Simulation summary

[mBEEF] BeO [P42/mnm], +3% biaxial strain in the (100) plane: threshold energy for strong absorption (10 per micrometer) = 8.722 eV, reflectivity at 589 nm = 6.069 %, n at 589 nm = 1.654, k (589 nm) = 0.000, n at 193 nm = 1.781, k (193 nm) = 0.000 [measured: unstrained BeO (bromellite (wurtzite type), P63mc): refractive index 1.719 (at 589 nm)]
[PBEsol] ordered Cs0.25Rb0.25K0.5SrBi [I4mm], under biaxial strain of +1.6% in the (001) plane, other dimensions fixed: threshold energy for strong absorption (10 per micrometer) = 1.648 eV, reflectivity at 589 nm = 36.76 %, n at 589 nm = 3.718, k (589 nm) = 1.121, n at 193 nm = 0.767, k (193 nm) = 0.892
[rev-vdW-DF2] HfTi2S4Se2 [P-3m1], using the HfZr2S4Se2 cell parameters: threshold energy for strong absorption (10 per micrometer) = 1.073 eV, reflectivity at 589 nm = 32.53 %, n at 589 nm = 3.101, k (589 nm) = 1.252, n at 193 nm = 1.440, k (193 nm) = 1.398
[r2SCAN] BeMnS2 [I-42d]: threshold energy for strong absorption (10 per micrometer) = 3.070 eV, reflectivity at 589 nm = 20.01 %, n at 589 nm = 2.619, k (589 nm) = 0.000, n at 193 nm = 2.374, k (193 nm) = 1.300
[HSE06] AgAlGeS4 [I-4], uniaxial strain ε = -1% along [001]: threshold energy for strong absorption (10 per micrometer) = 3.596 eV, reflectivity at 589 nm = 18.94 %, n at 589 nm = 2.541, k (589 nm) = 0.000, n at 193 nm = 2.844, k (193 nm) = 1.887
[TASK] ordered HgS0.75Te0.125Se0.125 [Pm]: threshold energy for strong absorption (10 per micrometer) = 2.061 eV, reflectivity at 589 nm = 23.93 %, n at 589 nm = 2.818, k (589 nm) = 0.492, n at 193 nm = 1.808, k (193 nm) = 0.418
[r2SCAN] Cs3SF [Pm-3m]: threshold energy for strong absorption (10 per micrometer) = 3.278 eV, reflectivity at 589 nm = 11.55 %, n at 589 nm = 2.030, k (589 nm) = 0.000, n at 193 nm = 1.481, k (193 nm) = 0.502
[r²SCAN+rVV10] Ge6AsNO8F6 [R3]: threshold energy for strong absorption (10 per micrometer) = 2.829 eV, reflectivity at 589 nm = 12.23 %, n at 589 nm = 2.076, k (589 nm) = 0.000, n at 193 nm = 1.799, k (193 nm) = 0.966